Calculated properties

[r2SCAN+D4] AlTiTe3Cl (P2/m): volume of the unit cell = 719.0 Å³, number of formula units Z = 4
[DFT-r2SCAN] cubic Y11Ni60C6 (Im-3m): volume of the unit cell (Z = 2) = 1897 Å³
[EAM (force field)] cubic FeW3 (Fm-3m): volume of the unit cell = 238.1 Å³, number of formula units Z = 4
[PET-MAD-S 1.6 (machine-learned potential)] rhombohedral CdZnTe2 (R3m): unit cell volume (hexagonal axes) = 381.0 Å³, number of formula units Z = 3
[DFT-r2SCAN] hexagonal Sc3RhPd2Ga3 (P-62m): volume of the unit cell = 152.6 Å³, number of atoms in the cell = 9
[Stillinger-Weber (force field)] orthorhombic Cd4HgSe5 (Imm2): volume of the unit cell = 555.5 Å³, number of formula units Z = 2
[DFT-r2SCAN] GaAlN2 (P3m1): unit cell volume = 43.60 Å³, number of atoms in the cell = 4
[rMS-RPBEl] VMo2CrO6 (R3): unit-cell volume (hexagonal axes) = 298.8 Å³, number of formula units Z = 3, volume per atom = 9.960 Å³
[PET-MAD-S 1.6 (machine-learned potential)] cubic GaBi3 (Pm-3m): unit cell volume (Z = 1) = 116.5 Å³
[DFT (LDA)] Mg4GeSe5 (I4/m): unit cell volume = 401.3 Å³, number of atoms in the cell = 20, volume per atom = 20.07 Å³
[SevenNet-0 (machine-learned potential)] trigonal BaAg2S2 (P-3m1): conventional cell volume = 123.5 Å³, number of formula units Z = 1, volume per atom = 24.69 Å³
[WC] Fe (I4/mmm): unit-cell volume = 20.79 Å³, number of atoms in the cell = 2